DFT results

Compound & Symmetry & Method & Magnetic moment per formula unit [μB] \\
\hline
CaLa$_{2}$GeCl$_{4}$ & R$\bar{3}$m & r2SCAN+rVV10 & 0.00 \\